| compound | space group | theory | result |
|---|---|---|---|
| Al8P3As4Sb | Pm | PBEsol0 | unit-cell volume 356.9 Å³; number of atoms in the cell 16; volume per atom 22.30 Å³ |
| ordered SnS0.5Te1.5 | P2/m | PBE+D3(BJ) | conventional cell volume 338.4 Å³; number of atoms in the cell 12 |
| Ba3SrPd4Ag2 | C2 | GAM | conventional cell volume 591.2 Å³; number of formula units Z 2; volume per atom 29.56 Å³ |
| HfVO4 | Cmmm | PET-OMat-S (machine-learned potential) | volume of the unit cell (12 atoms) 138.4 Å³ |